| compound | space group | functional | reflectance at 450 nm [%] | reflectance at 550 nm [%] | reflectance at 633 nm [%] | reflectance at 650 nm [%] |
|---|---|---|---|---|---|---|
| Ba2RhIn2 | C2/m, no. 12 | r²SCAN | 46 | 50 | 55 | 55 |
| ZrCoP | Pnma, no. 62 | r²SCAN | 48 | 50 | 53 | 54 |
| Fe | P63/mmc, no. 194 | r²SCAN | 56 | 53 | 55 | 56 |
| Ca4GaSn3 | Pmm2, no. 25 | r²SCAN | 47 | 47 | 42 | 42 |
| Sr2CaAu2 | P4/mbm, no. 127 | r²SCAN | 63 | 67 | 69 | 69 |
| Hf2ZnGe2 | C2/m, no. 12 | r²SCAN | 49 | 52 | 52 | 52 |
| LaAg2 | Cmcm | r²SCAN | 57 | 58 | 59 | 60 |
| YFe4Al | F-43m, no. 216 | r²SCAN | 51 | 56 | 54 | 53 |